DFT results

* CaVN$_2$ [No. 129]: r2SCAN volume 13 Å3/atom
* YO(OH) [Pmn21]: r2SCAN crystal density 4.67 g/cm³, energy above the convex hull of competing phases 35 meV atom⁻¹, cohesive energy 5.86 eV atom⁻¹
* Na$_2$SnCl$_6$ (sodium hexachlorostannate) [No. 162]: r2SCAN+rVV10 crystal density 2.84 g/cm³, energy above the convex hull of competing phases 52 meV atom⁻¹, cohesive energy 3.12 eV atom⁻¹
* HfWNi$_4$, (100)-oriented film, ~8 Å thick ({001} of the parent tetragonal lattice), outermost Ni replaced by Co: PBEsol computed energy band gap 0.0 eV